formula, symmetry, functional, result
ScTlTe2, R-3m, HSE, V/N 32 Å³ per atom
Y₆P₅As, C2/m, PET-OMAD-S (machine-learned potential), G_VRH 53.82 GPa; VRH Young's modulus 132.4 GPa; Hill-averaged Poisson ratio 0.230; polycrystalline longitudinal sound velocity 5.690 km/s; v_t (polycrystal) 3.370 km/s; elastic Debye temperature θ_D 394.9 K